{"formula": "Co2Ga3", "sg": "P-3m1", "xc": "DFT-r2SCAN", "shear modulus [GPa]": 76, "Young's modulus [GPa]": 193}
{"formula": "RbCrS2", "sg": "R3m", "case": "-2% biaxial strain in the (10-10) plane", "xc": "DFT-HSE06", "remark": "without LO-TO splitting", "top optical phonon [cm-1]": 354}